Within SevenNet-l3i5 (machine-learned potential), Mg₃Al₂O₆ in R3m is found to have a cell volume V (hexagonal axes) of 355.5 Å³ and a number of formula units Z of 3.